First-principles data

| formula | symmetry | system | method | remark | result |
|---|---|---|---|---|---|
| Al₂NiLa | Cmcm, No. 63 | - | DFT (r2SCAN) | - | G-modulus 45.8 GPa; E 116 GPa; lateral contraction ratio ν 0.26; crystal density 5.26 g/cc; K 80.8 GPa; A^U 0.52 |
| Mg8Au6Al | R-3 | - | DFT (r2SCAN) | - | G-modulus 35.3 GPa; E 92.0 GPa; lateral contraction ratio ν 0.30; crystal density 7.94 g/cc; K 77.9 GPa; A^U 0.22 |
| Ir₂NiMn₃Hf₆ | Immm, No. 71 | - | MACE-MPA-0 (machine-learned potential) | - | polycrystalline shear modulus in the Voigt-Reuss-Hill approximation 68.73 GPa; Hill Young's modulus EH 180.6 GPa; highest Γ-point phonon frequency of the simulation cell 190.6 1/cm; formation energy referenced to the Fm3̄m phases of Hf₂MnIr and Hf₂MnNi 5.278 meV/atom; Poisson's ratio νH in the Hill approximation 0.314; longitudinal wave speed cL in a polycrystal 4.235 km/s |
| Ni₇Ta₃ | P1̄, No. 2 | - | DFT (r2SCAN) | - | density of states at the Fermi energy including spin-orbit interaction 0.63 per eV per atom; cohesive energy with SOC 5.76 eV/atom |
| MgLiH₃ | R3c, No. 161 | under +0.75% shear between [112̄0] and [11̄00] | PET-MAD-S 1.6+D3(BJ) (machine-learned potential) | - | E_strained − E_unstrained 0.060 meV/atom; shearing stress (τ) 0.278 GPa |
| Al₆Ga₁₂Cr | P1̄, No. 2 | - | DFT (r2SCAN) | - | ΔEf 0.08 eV/atom |
| Fe3(PO4)2·8H2O | C2/m | - | r2SCAN+U+rVV10 | - | μ0M 0.16 T |
| CePbSr₄O₈ | P2/m, No. 10 | - | DFT (r2SCAN) | - | n(Pb 6s) per atom summed over filled states 1.0; lead 6s band centre (filled states only, valence band top at zero) -6.38 eV; n(Pb 6p) per atom summed over filled states 1.0; lead 6p band centre (filled states only, valence band top at zero) -2.75 eV; n(Ce 5d) per atom summed over filled states 1.5; cerium 5d band centre (filled states only, valence band top at zero) -1.98 eV |
| Ta₂Rb₃AsS₁₁ | Cc, No. 9 | - | DFT-PBE | - | lattice constant a 14.780 angstrom; b-axis lattice constant 13.473 angstrom; c-axis lattice parameter 9.889 angstrom; β 97.81 deg |
| CoZr₃ | Cmcm, No. 63 | V_Co⁰, Co-rich | DFT (r2SCAN) | - | formation energy of the unrelaxed defect 1.43 eV; total magnetic moment change ΔM 3.3 μ_B |
| Fe₈Mo | I4/mmm, No. 139 | same cell size and shape as MoCr₈ | DFT-PBEsol | doubtful | lowest Γ-point phonon frequency excluding acoustic modes (imaginary reported as negative) 123.8 1/cm |
| RhZnAgF₆ | P3̄1c, No. 163 | - | DFT (r2SCAN) | without LO-TO splitting | highest Γ-point phonon frequency 551 1/cm |
| Rh₆MnTa | P4/mmm, No. 123 | - | DFT (r2SCAN) | - | G-modulus 136 GPa; E 345 GPa; lateral contraction ratio ν 0.27; crystal density 12.5 g/cc; K 250 GPa; A^U 0.53 |
| amorphous Si70Al30 oxynitride with 35% N | - | - | r2SCAN+rVV10 | a learned potential made the glass | clamped-ion relative permittivity 3.01; static permittivity εs 6.67 |
| Mo₃ReS₇Se | P3m1, No. 156 | - | HSE06+D3(BJ) | - | average volume per atom 16.9 A^3/atom |
| FeMgCa₃NaSi₄O₁₄ | P1, No. 1 | - | r2SCAN+U | - | magnetic moment on the iron atom 3.82 μ_B |
| FeMn₂F₈ | I4̄2m, No. 121 | - | r2SCAN+U | - | ε2 at 0.5 eV excluding the intraband (Drude) term 1.6; ε2 at 0.75 eV excluding the intraband (Drude) term 1.1; ε2 at 1 eV excluding the intraband (Drude) term 1.1; ε2 at 1.25 eV excluding the intraband (Drude) term 1.3; ε2 at 1.5 eV excluding the intraband (Drude) term 2.3; ε2 at 2 eV excluding the intraband (Drude) term 0.53 |
| Rb2PbF6 | P-3m1 | - | DFT (r2SCAN) | - | band gap pressure coefficient 11.8 meV/GPa; calculated slope of Eg versus the natural logarithm of volume -0.33 eV; calculated direct-gap volume deformation potential aV -0.60 eV; K 27.6 GPa |
| Ir₂ScY | Cmmm, No. 65 | - | DFT (r2SCAN) | - | unscreened intraband plasma energy 4.79 eV; lowest unscreened intraband plasma energy over electric-field directions 4.19 eV; lowest plasmon frequency 12.54 eV; −Re(ε)/Im(ε) at a wavelength of 633 nm 0.93; opaque-surface solar absorptance α_sol 36 %; VLT (10 nm film) 47 % |
| In₃Sc₅Y | P6₃/mcm, No. 193 | - | DFT (r2SCAN) | - | magnetic ordering (Curie) temperature 154 K; mean-field critical temperature 243 K; asymptotic Curie temperature 243 K; spin-wave bandwidth 177 meV |
| AlNi₄La₂Ge₃ | P4̄m2, No. 115 | - | DFT (r2SCAN) | - | ΔEf -0.69 eV/atom |
| RhLaC₂ | P4₁, No. 76 | - | DFT (r2SCAN) | - | electric field gradient (EFG) Vzz at lanthanum nuclei 4.98 ×10²¹ V/m²; La quadrupolar asymmetry parameter ηQ 0.54; modulus of the lanthanum nuclear quadrupole coupling e²Qq/h 24.8 MHz; highest NQR transition frequency for La 5.15 MHz; electric field gradient (EFG) Vzz at rhodium nuclei 19.8 ×10²¹ V/m²; Rh quadrupolar asymmetry parameter ηQ 0.15 |
| CrFeCo2 | P4/mmm | neutral Co vacancy, 32-atom cell, from the pure elements | DFT-PBEsol | doubtful | formation energy E_f 2.35 eV |
| B2 GaCo | Pm3̄m, No. 221 | (110) surface, GaCo termination above GaCo | DFT (r2SCAN) | - | perpendicular relaxation of the outermost cobalt atoms away from the slab's central plane -0.02 angstrom; perpendicular relaxation of the outermost gallium atoms away from the slab's central plane 0.09 angstrom |